According to DFT-LDA, Al5As3O3 (Pmm2) has a unit cell volume (Z = 1) of 207.2 Å³ and a volume per atom of 18.84 Å³.
At the r2SCAN+rVV10 level, Ag4(AsO4)Cl (P21) shows a unit cell volume (20 atoms) of 308.2 Å³.
According to DFT (PBEsol), Bi3CuSiSe7 (P63) has a unit cell volume (24 atoms) of 588.4 Å³.
At the DFT (PBE) level, In2Ga3AlN6 (Cm) shows a unit cell volume of 311.7 Å³, a number of formula units Z of 2 and a volume per atom of 12.99 Å³.